Simulation summary

DFT-r2SCAN run on CuCoZrS4 in Imma finished: electron density of states mass = 1.9 m_e, effective density of conduction states at 300 K = 6.7e+19 per cm³, distance to the next conduction band = 0.00 eV, hole mass = 0.93 m_e, hole density of states mass = 2.0 m_e, effective density of valence states at 300 K = 7.3e+19 per cm³
DFT-r2SCAN run on YHfTiIr2 in I-4m2 finished: nearest neighbours (Ir–Ir) = 2.54 Å, nearest neighbours (Hf–Ir) = 2.61 Å, nearest neighbours (Ti–Ir) = 2.61 Å, nearest neighbours (Y–Ir) = 3.32 Å